Calculated properties

compound & symmetry & theory & result \\
\hline
monoclinic Au2Ba3Bi2 & No. 12 & r2SCAN+rVV10 & field gradient Vzz (Bi) 76.0 ×10²¹ V/m²; field gradient's asymmetry (Bi) 0.59; quadrupole coupling size (Bi) 775 MHz; highest NQR line (Bi) 126 MHz \\
monoclinic Au2HfTe3 & No. 12 & r2SCAN+rVV10 & field gradient Vzz (Hf) -7.67 ×10²¹ V/m²; quadrupole coupling size (Hf) 625 MHz; highest NQR line (Hf) 132 MHz \\
Ta2Cr4Si5 & Ibam & r2SCAN & field gradient Vzz (Ta) -7.96 ×10²¹ V/m²; field gradient's asymmetry (Ta) 0.44; quadrupole coupling size (Ta) 610 MHz; highest NQR line (Ta) 128 MHz \\
trigonal AgCsI8In2 & No. 147 & r2SCAN+rVV10 & field gradient Vzz (Cs) 0.102 ×10²¹ V/m²; field gradient's asymmetry (Cs) 0.00; quadrupole coupling size (Cs) 0.0085 MHz; highest NQR line (Cs) 0.0018 MHz; field gradient Vzz (Ag) -0.70 ×10²¹ V/m²; field gradient's asymmetry (Ag) 0.00 \\